Simulation summary

r2SCAN predicts that tetragonal ordered Mg0.25Zn0.75Ag (space group P4/mmm) has an energy above the ground-state hull of 12 meV/atom, a crystal binding energy relative to isolated atoms of 2.28 eV atom⁻¹, a total DOS at the Fermi energy of 0.24 per eV per atom, a Sommerfeld parameter γ from the bare DOS at E_F of 1.14 mJ/(mol K²) and a crystal density of 8.45 g/cm3.
r2SCAN predicts that tetragonal Mg2Ir5AlB2 (space group P4/mbm) has an energy above the ground-state hull of 0.0 meV/atom, a crystal binding energy relative to isolated atoms of 6.17 eV atom⁻¹, a total DOS at the Fermi energy of 0.25 per eV per atom, a Sommerfeld parameter γ from the bare DOS at E_F of 5.9 mJ/(mol K²), a crystal density of 13.66 g/cm3 and a ΔH_f (incl. SOC) of -0.644 eV atom⁻¹.